crystal, space group, system, functional, lowest Γ-point phonon frequency excluding acoustic modes (imaginary reported as negative) [cm⁻¹]
ordered In₀.₂₅Al₀.₇₅As₀.₅Sb₀.₅, "R3m, #160", -, HSE06 hybrid DFT, 43.06
W₂Hf₂CN₂, "Imm2, #44", -, DFT (PBEsol), 84.02
ZnPd₇, "Fm-3m, #225", -, GFN1-xTB (tight binding), 56.53
WTe₃Se₈, "R-3m, #166", -, r2SCAN+rVV10, 44.97
AlMnF₅, "Immm, #71", +2.4% (100) biaxial strain, HSE06 hybrid DFT, 91.90
Ni₃PdPt₂, "P3m1, #156", -, DFT (PBEsol), 49.23
GaCu₂Sr₂, "Immm, #71", -, PET-OMAD-S (machine-learned potential), 90.96
CoAsO₄, "C2/m, #12", -1.2% (100) biaxial strain, rVV10, 217.8